compound, symmetry, system, theory, remark, result
Ta5Ge3, I4/mcm, -, HSE06 hybrid DFT, -, ΔHf -0.50 eV atom⁻¹
lithium manganese chloride LiMn₂Cl₆, P1, -, HSE06 hybrid DFT, -, calculated minimum direct band gap 1.66 eV
monoclinic LaVO₄, -, silicon-on-vanadium substitution (Si_V), r2SCAN with HSE06 band edges, further charges may be stable, transition level ε(0/−1) measured from the VBM 1.46 eV; transition level ε(0/−1) measured down from the CBM 3.69 eV
HfPtS₃Te, P3m1, -, DFT-LDA, -, calculated minimum direct energy gap 0.871 eV
intermetallic Y₂CuGa₃, Pmm2, -, r2SCAN meta-GGA, "metallic, and in good metals electrons carry most of the heat", bulk/shear modulus ratio 1.51; vl 4.99 km/s; vt 2.96 km/s; average acoustic velocity 3.28 km/s; T_Debye 361 K; minimum lattice thermal conductivity κ_min 0.83 W/m-K
magnesium cadmium oxide Mg₃CdO₄, Cmmm, "gallium-on-cadmium substitution (Ga_Cd), 1 in every 4 substituted", MS0, -, calculated largest Eg near the Fermi energy 2.620 eV; calculated E_gap (HOMO-LUMO) 0.000 eV
intermetallic CaPtZn₂, P4/mmm, -, r2SCAN+SOC, -, ΔHf -0.34 eV atom⁻¹
GeSi₇, P4̄3m, -, r2SCAN meta-GGA, -, density 2.73 g/cm^3; formation energy with respect to competing phases 4 meV atom⁻¹; cohesive energy (E_coh) 4.57 eV atom⁻¹
intermetallic Ti₄TaNb₂, P1̄, -, r2SCAN meta-GGA, -, titanium 3d occupation number per atom 2.9; barycentre of the filled part of the Ti 3d band referenced to the Fermi energy -1.19 eV; tantalum 5d occupation number per atom 4.1; barycentre of the filled part of the Ta 5d band referenced to the Fermi energy -1.70 eV; niobium 4d occupation number per atom 4.5; barycentre of the filled part of the Nb 4d band referenced to the Fermi energy -1.63 eV
MgMoTeO₆, P2₁2₁2, "oxygen vacancy (V_O), 4c site (0.15, 0.28, 0.57)", r2SCAN+rVV10 with HSE06 band edges, further charges may be stable, full width at half maximum of the emission band at 300 K for hole capture at charge +1 0.70 eV
titanium iron platinum antimonide Ti₂FePtSb₂, I4̄2d, -, HSE06 + spin-orbit coupling, -, intrinsic carrier density at 900 K 5.3e+16 cm⁻³
interface of Ca₀.₅Pb₀.₅SnO₃ with La₀.₅Y₀.₅Ga₀.₂₅Sc₀.₇₅O₃ grown on SrTiO₃(001), -, -, a dielectric-dependent hybrid + spin-orbit coupling, this method failed a lab check: barrier for electrons, conduction band discontinuity ΔEc (positive if higher in La₀.₅Y₀.₅Ga₀.₂₅Sc₀.₇₅O₃) 2.111 eV
intermetallic Sr₂Mg₂Ga, C2/c, -, r2SCAN meta-GGA, -, elastic tensor component C11 44.3 GPa; elastic tensor component C12 20.8 GPa; elastic tensor component C13 16.1 GPa; elastic tensor component C22 42.4 GPa; elastic tensor component C23 18.1 GPa; elastic tensor component C33 53.6 GPa
intermetallic Mo₂Ni, I4/mmm, -, r2SCAN meta-GGA, -, electronic density of states at the Fermi level N(EF) 0.79 per eV per atom
intermetallic ZrNbMn₂, P4/mmm, -, r2SCAN meta-GGA, -, ΔHf 0.03 eV atom⁻¹
amorphous SiO2, -, interstitial C, HSE06 hybrid DFT, this method failed its lab check; a learned potential made the glass; HSE06 spreads holes too much in silica, site-to-site spread (1σ) of the (+2/+1) transition level above the valence band maximum 0.70 eV; site-to-site spread (1σ) of the (+1/0) transition level above the valence band maximum 0.27 eV; site-to-site spread (1σ) of the (0/-1) transition level above the valence band maximum 0.20 eV; site-to-site spread (1σ) of the (-1/-2) transition level above the valence band maximum 0.38 eV; site-to-site spread (1σ) of the (+2/0) transition level above the valence band maximum 0.46 eV